Simulation summary

Ca2Mg2SnGe (Imma)
functional: MACE-MPA-0 (machine-learned potential)
conventional cell volume (24 atoms): 615.3 Å³

K₂Fe₃O₄ (Ibam)
functional: r2SCAN+U
unit-cell volume: 531.0 Å³
number of formula units Z: 4

LaNiTeO₆ (C2)
functional: DFT-r2SCAN
unit-cell volume (Z = 2): 236.5 Å³

CaCu₂O₂ (I4₁/amd)
functional: MACE-MPA-0 (machine-learned potential)
volume of the unit cell: 271.8 Å³
number of formula units Z: 4

Ca₃Ag₈NiV₁₆O₄₈ (P4)
functional: r2SCANh
unit cell volume (Z = 1): 1065 Å³

V₄Pt₂CN (P-3m1)
functional: DFT-r2SCAN
cell volume V: 93.12 Å³
number of atoms in the cell: 8

Sc₃Co₂Pt (P4/mmm)
functional: DFT-r2SCAN
volume of the unit cell: 97.80 Å³
number of atoms in the cell: 6
volume per atom: 16.30 Å³

Rb₄AgCl₅ (Immm)
functional: PET-OMat-S (machine-learned potential)
cell volume V: 676.5 Å³
number of formula units Z: 2

Cs₂NpTe₃ (Cmcm)
functional: r2SCAN+rVV10
conventional cell volume: 1123 Å³
number of atoms in the cell: 24

PbZnSSe (R3m)
functional: DFT-PBEsol
volume of the unit cell (hexagonal axes, Z = 3): 332.1 Å³

Ba4ZrSn3O12 (Im-3m)
functional: DFT-PBE
volume of the unit cell: 592.0 Å³
number of formula units Z: 2
volume per atom: 14.80 Å³

Si₂SeS₃ (P4₂/nmc)
functional: r2SCAN+rVV10
conventional cell volume: 557.3 Å³
number of formula units Z: 4
volume per atom: 23.22 Å³